At the r²SCAN level, Al3Se2S in Immm shows a volume of the conventional unit cell (12 atoms) of 229.9 Å³.
According to GGA-PBEsol, AlCd2AgS4 in I-42m, tetragonal has a unit cell volume of 362.2 Å³, a number of atoms in the cell of 16 and a volume per atom of 22.64 Å³.
At the r²SCAN level, Al3Mo2 in Fdd2, orthorhombic shows a volume of the conventional unit cell (Z = 8) of 598.2 Å³ and a volume per atom of 14.95 Å³.
According to r²SCAN, FeB4 in Pnnm has a unit-cell volume of 71.10 Å³, a number of formula units Z of 2 and a volume per atom of 7.110 Å³.
According to GGA-PBEsol, FeCr7Mn3Si5 in R3m, rhombohedral (remark: doubtful) has a cell volume (hexagonal axes) of 542.7 Å³ and a number of atoms in the cell of 48.
At the GGA-PBEsol level, CdTlIr4Sr4Si2 in I4mm, tetragonal shows a unit cell volume (24 atoms) of 568.2 Å³.
At the GGA-PBE level, magnesium monoxide shows a unit cell volume of 76.77 Å³ and a number of atoms in the cell of 8.
According to GGA-PBE, B2 CoHf in Pm-3m has a conventional cell volume of 31.83 Å³, a number of formula units Z of 1 and a volume per atom of 15.91 Å³.
According to HSE, ZnH4O2BrCl in Cm, monoclinic has a volume of the conventional unit cell (18 atoms) of 255.3 Å³.
At the r²SCAN level, HfTlPb in P4/nmm shows a unit cell volume of 154.2 Å³ and a number of formula units Z of 2.
According to r²SCAN, LuSi in Cmcm has a cell volume (Z = 4) of 158.7 Å³.
At the revPBE level, Ba2ZrS4 in I4/mmm shows a unit cell volume of 403.5 Å³ and a number of formula units Z of 2.
At the vdW-DF3-opt1 level, Bi3Mg4Cs in P4/mmm, tetragonal shows a cell volume V of 262.1 Å³ and a number of atoms in the cell of 8.
At the DFT-LDA level, InHI in Immm shows a conventional cell volume of 311.8 Å³, a number of atoms in the cell of 12 and a volume per atom of 25.99 Å³.
According to r²SCAN, Al2CuMn in P4/mmm, tetragonal has a unit cell volume of 53.32 Å³ and a number of formula units Z of 1.
According to GGA-PBEsol, LaCaNaCl6 in P3, trigonal has a cell volume V (Z = 1) of 206.3 Å³ and a volume per atom of 22.92 Å³.
At the r²SCAN level, Ni3Rb2O4 in R-3m, rhombohedral shows a unit cell volume (hexagonal axes) of 422.0 Å³ and a number of formula units Z of 3.
According to r²SCAN+rVV10, NdP3O9·3H2O in P-6, hexagonal has a volume of the conventional unit cell (Z = 1) of 228.1 Å³ and a volume per atom of 10.37 Å³.
According to GGA-PBEsol, elemental rhodium has a unit cell volume (4 atoms) of 53.99 Å³.
According to GGA-PBEsol, ordered SrHf0.5Zr0.5O3 in I4/m, tetragonal has a volume of the conventional unit cell (20 atoms) of 271.8 Å³.
According to r²SCAN+rVV10, BiIn3Te in P2_1/m, monoclinic has a conventional cell volume (10 atoms) of 318.5 Å³.
According to HSE, Sn11SiO24 in Cmmm, orthorhombic has a unit cell volume (Z = 2) of 838.1 Å³.
At the GGA-PBEsol level, Nb3TiB4 in Cm, monoclinic shows a unit cell volume of 176.2 Å³ and a number of atoms in the cell of 16.
According to r²SCAN, α-Zr2N2S has a unit cell volume (Z = 1) of 73.00 Å³.